{"formula": "Ir₃RuSc₂Si₄", "sg": "P4̄m2", "xc": "DFT (r2SCAN)", "ΔE_hull [meV per atom]": 58, "cohesive energy per atom [eV atom⁻¹]": 6.42, "density of states at the Fermi level [per eV per atom]": 0.49, "unrenormalised electronic heat capacity coefficient [mJ/(mol K²)]": 11.7, "ρ [g/cm3]": 9.24, "formation energy with SOC [eV atom⁻¹]": -0.970}
{"formula": "Al₂MgY₃", "sg": "P3̄m1", "xc": "DFT (r2SCAN)", "ΔE_hull [meV per atom]": 9, "cohesive energy per atom [eV atom⁻¹]": 3.91, "density of states at the Fermi level [per eV per atom]": 0.49, "unrenormalised electronic heat capacity coefficient [mJ/(mol K²)]": 6.96, "ρ [g/cm3]": 3.90}
{"formula": "Ni₄Pd₈Y", "sg": "I4/mmm", "xc": "DFT (r2SCAN)", "ΔE_hull [meV per atom]": 29, "cohesive energy per atom [eV atom⁻¹]": 4.53, "density of states at the Fermi level [per eV per atom]": 0.73, "unrenormalised electronic heat capacity coefficient [mJ/(mol K²)]": 22.5, "ρ [g/cm3]": 10.24}
{"formula": "Ba₆CuPt", "sg": "R3̄", "xc": "DFT (r2SCAN)", "ΔE_hull [meV per atom]": 32, "cohesive energy per atom [eV atom⁻¹]": 2.99, "density of states at the Fermi level [per eV per atom]": 0.76, "unrenormalised electronic heat capacity coefficient [mJ/(mol K²)]": 14.24, "ρ [g/cm3]": 4.36, "formation energy with SOC [eV atom⁻¹]": -0.247}
{"formula": "NSc₄Sn₂", "sg": "I4/mmm", "xc": "DFT (r2SCAN)", "ΔE_hull [meV per atom]": 5, "cohesive energy per atom [eV atom⁻¹]": 5.07, "density of states at the Fermi level [per eV per atom]": 0.75, "unrenormalised electronic heat capacity coefficient [mJ/(mol K²)]": 12.32, "ρ [g/cm3]": 5.01, "formation energy with SOC [eV atom⁻¹]": -1.151}
{"formula": "Ba₅Si₄", "sg": "C2/m", "xc": "DFT (r2SCAN)", "ΔE_hull [meV per atom]": 32, "cohesive energy per atom [eV atom⁻¹]": 3.68, "density of states at the Fermi level [per eV per atom]": 0.23, "unrenormalised electronic heat capacity coefficient [mJ/(mol K²)]": 4.95, "ρ [g/cm3]": 4.39}
{"formula": "Sc4ZrCo5", "sg": "P4/mmm", "xc": "DFT (r2SCAN)", "ΔE_hull [meV per atom]": 9, "cohesive energy per atom [eV atom⁻¹]": 4.85, "density of states at the Fermi level [per eV per atom]": 0.36, "unrenormalised electronic heat capacity coefficient [mJ/(mol K²)]": 8.5, "ρ [g/cm3]": 5.98}
{"formula": "Au₁₄GaZn", "sg": "Cmmm", "xc": "DFT (r2SCAN)", "ΔE_hull [meV per atom]": 26, "cohesive energy per atom [eV atom⁻¹]": 3.30, "density of states at the Fermi level [per eV per atom]": 0.32, "unrenormalised electronic heat capacity coefficient [mJ/(mol K²)]": 12.0, "ρ [g/cm3]": 17.44, "formation energy with SOC [eV atom⁻¹]": -0.044}
{"formula": "AsSbTi₂Zr₂", "sg": "I4mm", "xc": "DFT (r2SCAN)", "ΔE_hull [meV per atom]": 21, "cohesive energy per atom [eV atom⁻¹]": 5.25, "density of states at the Fermi level [per eV per atom]": 0.52, "unrenormalised electronic heat capacity coefficient [mJ/(mol K²)]": 7.32, "ρ [g/cm3]": 6.87, "formation energy with SOC [eV atom⁻¹]": -0.893}
{"formula": "C₃HfTi₅", "sg": "C2/m", "xc": "DFT (r2SCAN)", "ΔE_hull [meV per atom]": 55, "cohesive energy per atom [eV atom⁻¹]": 6.55, "density of states at the Fermi level [per eV per atom]": 0.60, "unrenormalised electronic heat capacity coefficient [mJ/(mol K²)]": 12.78, "ρ [g/cm3]": 6.11, "formation energy with SOC [eV atom⁻¹]": -0.704}
{"formula": "IrRh₂Sr", "sg": "R3̄m", "xc": "DFT (r2SCAN)", "ΔE_hull [meV per atom]": 89, "cohesive energy per atom [eV atom⁻¹]": 5.11, "density of states at the Fermi level [per eV per atom]": 1.06, "unrenormalised electronic heat capacity coefficient [mJ/(mol K²)]": 10.00, "ρ [g/cm3]": 10.88, "formation energy with SOC [eV atom⁻¹]": -0.168}
{"formula": "AlGe", "sg": "Cmc2₁", "xc": "DFT (r2SCAN)", "ΔE_hull [meV per atom]": 70, "cohesive energy per atom [eV atom⁻¹]": 3.67, "density of states at the Fermi level [per eV per atom]": 0.14, "unrenormalised electronic heat capacity coefficient [mJ/(mol K²)]": 0.66, "ρ [g/cm3]": 3.83}
{"formula": "La6CuTe5", "sg": "C2/m", "xc": "r²SCAN+rVV10", "ΔE_hull [meV per atom]": 20, "cohesive energy per atom [eV atom⁻¹]": 5.04, "density of states at the Fermi level [per eV per atom]": 0.58, "unrenormalised electronic heat capacity coefficient [mJ/(mol K²)]": 16.4, "ρ [g/cm3]": 6.45, "formation energy with SOC [eV atom⁻¹]": -1.536}
{"formula": "La5MgTe8", "sg": "I-4", "xc": "r²SCAN+rVV10", "ΔE_hull [meV per atom]": 47, "cohesive energy per atom [eV atom⁻¹]": 4.78, "density of states at the Fermi level [per eV per atom]": 0.49, "unrenormalised electronic heat capacity coefficient [mJ/(mol K²)]": 16.1, "ρ [g/cm3]": 6.47, "formation energy with SOC [eV atom⁻¹]": -1.703}
{"formula": "LaTiN2", "sg": "P4/nmm", "xc": "DFT (r2SCAN)", "ΔE_hull [meV per atom]": 56, "cohesive energy per atom [eV atom⁻¹]": 6.23, "density of states at the Fermi level [per eV per atom]": 0.33, "unrenormalised electronic heat capacity coefficient [mJ/(mol K²)]": 3.12, "ρ [g/cm3]": 6.21}
{"formula": "Fr8I3Br4", "sg": "C2/m", "xc": "r²SCAN+rVV10", "ΔE_hull [meV per atom]": 78, "density of states at the Fermi level [per eV per atom]": 0.09, "unrenormalised electronic heat capacity coefficient [mJ/(mol K²)]": 3.1, "ρ [g/cm3]": 4.70, "formation energy with SOC [eV atom⁻¹]": -1.678}